DFT results

Ca8La8Mn7Fe8ScO48 (P1) was studied in r2SCAN+U, where its unit-cell volume (Z = 1) equals 913.6 Å³ and its volume per atom equals 11.42 Å³.
Sb2Po2Se (Pnma) was studied in r2SCAN+D4, where its unit-cell volume (Z = 4) equals 688.0 Å³ and its volume per atom equals 34.40 Å³.
rock-salt BaSe (Fm-3m) was studied in PBE+D3(BJ), where its unit-cell volume (Z = 4) equals 286.4 Å³.
InGa2AuSb4 (Pm) was studied in PBE, where its unit-cell volume (Z = 1) equals 251.8 Å³.
Within r2SCAN+rVV10, OsSb2O7 (C2/c) is found to have a unit-cell volume (Z = 4) of 447.6 Å³.
Ce3Al (P6_3/mmc) was studied in r2SCAN, where its unit-cell volume equals 211.4 Å³ and its number of atoms in the cell equals 8.
Within r2SCAN+D3(BJ), CdZn3S3Se (Pmm2) is found to have a unit-cell volume of 170.9 Å³ and a number of formula units Z of 1.
AlS (I4/mmm) was studied in r2SCAN, where its unit-cell volume (8 atoms) equals 138.7 Å³ and its volume per atom equals 17.34 Å³.